First-principles data

Q: What does SevenNet-l3i5 (machine-learned potential) give for Zr2N2O [I4/mmm]?
A: The lowest zone-center optical phonon frequency (negative if imaginary) is 158.7 cm-1.

Task: estimate the HSE result for ZnScAlS4 [Imma].
Answer: calculated Eg (direct) 2.12 eV and calculated energy gap including spin-orbit interaction 2.11 eV

Task: estimate the r²SCAN+U result for Mn2VSbO6 [P21/c] (at 600 K).
Answer: cutoff frequency for 50% of the phonon heat transport 67 cm-1 and cutoff frequency for 90% of the phonon heat transport 283 cm-1

Task: estimate the r²SCAN result for Nb5Rh4Cu [P4/mmm].
Answer: unscreened intraband plasma energy 6.05 eV, smallest principal value of unscreened ħω_p 4.89 eV, energy of the lowest-lying plasmon 10.26 eV, −ε′/ε″ (633 nm) 0.03, solar absorptivity of the opaque material 33 % and VLT (10 nm film) 14 %

Task: estimate the r²SCAN result for Sc3Pd4Ge2Si2 [Immm].
Answer: imaginary part of the interband dielectric function at 0.5 eV 27, imaginary part of the interband dielectric function at 0.75 eV 18, imaginary part of the interband dielectric function at 1 eV 13, imaginary part of the interband dielectric function at 1.25 eV 19, imaginary part of the interband dielectric function at 1.5 eV 25 and imaginary part of the interband dielectric function at 2 eV 19

Task: estimate the HSE result for Cr2TaTe6 [C2/m].
Answer: calculated energy band gap 0.00 eV

Task: estimate the r²SCAN result for La3Rh4Ge2 [C2/m].
Answer: calculated energy band gap 0.00 eV

Task: estimate the r²SCAN result for Tb2FeC4 [Ibam].
Answer: elastic compliance S11 at 0 K 4.72 1/TPa, elastic compliance S22 at 0 K 7.66 1/TPa, elastic compliance S33 at 0 K 3.12 1/TPa, elastic compliance S12 at 0 K -3.24 1/TPa, elastic compliance S13 at 0 K -0.04 1/TPa and elastic compliance S23 at 0 K -1.02 1/TPa

Q: What does r²SCAN shifted to the HSE06 gap give for KTaMoO6 [P3]?
A: The static refractive index n(0) is 1.98, the optical dielectric constant is 3.92, the refractive index n (λ = 589 nm) is 2.04, the Δn (long-wavelength limit) is 0.232, the refractive-index anisotropy at 589 nm is 0.262 and the V-number is 23.

Task: estimate the r²SCAN+rVV10 result for K2TlGaBr4 [P2/m].
Answer: effective mass of electrons 0.48 m_e

Q: What does r²SCAN give for ZrRuAl [Pnma]?
A: The Zr 4d electron count per atom (filled states) is 2.9, the barycentre of the filled part of the Zr 4d band referenced to the Fermi energy is -2.26 eV, the Ru 4d electron count per atom (filled states) is 7.6, the barycentre of the filled part of the Ru 4d band referenced to the Fermi energy is -2.29 eV, the Al 3p electron count per atom (filled states) is 2.1 and the barycentre of the filled part of the Al 3p band referenced to the Fermi energy is -3.02 eV.

Q: What does r²SCAN give for Zn3Ga3Al2 [P-1]?
A: The elastic constant C24 is 11.1 GPa, the elastic constant C25 is 1.9 GPa, the elastic constant C26 is 6.6 GPa, the elastic constant C34 is 3.3 GPa, the elastic constant C35 is 12.2 GPa and the elastic constant C36 is -6.9 GPa.

Task: estimate the r²SCAN result for YAg2Al2 [P4/nmm].
Answer: zz component of the Y electric-field-gradient tensor in its principal axis system 3.54 ×10²¹ V/m² and Y-site field-gradient asymmetry parameter 0.00

Q: What does r²SCAN give for Ba4Bi3ZnO12 [Im-3m]?
A: The reflectance at 450 nm is 16 %, the reflectance at 550 nm is 19 %, the reflectance at 633 nm is 15 % and the reflectance at 650 nm is 14 %.

Task: estimate the r²SCAN result for the a-HfO2/largely disordered Mo3Y interface, with 7 interfacial O atoms per nm² (remark: a learned potential made the glass).
Answer: work function of the metal surface exposed by separating the interface 3.510 eV

Q: What does AMSET without the carriers' screening of phonons (r²SCAN's bands fitted to HSE06's, with spin-orbit coupling) give for Ag2MgGeSe4 [I-42m] (temperature: 900, bands: hse06, carriers: holes, doping: 19)?
A: The AMSET-calculated hole mobility μh at 900 K is 6 cm2/V·s, the AMSET-calculated p-type mobility at 900 K along the axis with the second-highest mobility is 6 cm2/V·s, the relative contribution of polar optical phonons to hole scattering in the pure crystal at 900 K is 90 %, the inverse hole lifetime due to polar phonons in the impurity-free crystal at 900 K is 224.2 per ps, the hole drift mobility μ computed using AMSET at a carrier density of 10¹⁹ cm⁻³ and 900 K is 5 cm2/V·s and the σ (p = 10¹⁹ cm⁻³, 900 K, AMSET) is 8 S/cm.